Simulation summary

Q: What does DFT-LDA give for NiCu2Ag (P2/m) (remark: doubtful: it includes the strain energy of another functional's geometry)?
A: The energy of mixing from NiCu3 and NiAg3 in the R-3m structure is 101.7 meV/atom.